1. Pb4Hf3TeO13 (R3m): at 1064 nm, r²SCAN carried to HSE06's gap by Miller's rule max. d_SHG (all polarizations parallel, λ = 1064 nm) 5.43 pm/V, powder SHG coefficient at 1064 nm 3.36 pm/V, squared phase-matched non-linear coefficient over refractive index cubed at 1064 nm 0.00 pm²/V²